Simulation summary

At the r²SCAN with spin–orbit coupling level, Sn1 Sr2 Te3 (space group #71) shows a valence spin splitting of 0.00 meV, a valence spin splitting coefficient α of 0.00 eV Å, a conduction spin splitting of 0.00 meV and a conduction spin splitting coefficient α of 0.00 eV Å.
At the r²SCAN with spin–orbit coupling level, C24H40FeN2O4 (space group #2) shows a valence spin splitting of 0.00 meV, a valence spin splitting coefficient α of 0.00 eV Å, a conduction spin splitting of 0.00 meV and a conduction spin splitting coefficient α of 0.00 eV Å.